Simulation summary

r2SCAN+rVV10 gives monoclinic Cd3Li2Br8 (C2/m) an electron effective mass m* of 0.33 m0.
r2SCAN gives PbTiO3 (C2/c) an electron effective mass m* of 2.00 m0.
r2SCAN+rVV10 predicts that C8H8FNO2 (P21/c) has an electron effective mass m* of 3.90 m0.
r2SCAN+rVV10 gives orthorhombic silver(I) nitrite (Imm2) an electron effective mass m* of 1.90 m0.